First-principles data

r2SCAN run on VW2B4 (Immm, no. 71), rich: B finished: surface formation energy of the most favourable termination of the easiest face at the B-rich extreme = 2.30 J m⁻², electron work function for the energetically most favorable surface orientation and termination in the boron-rich limit = 4.71 eV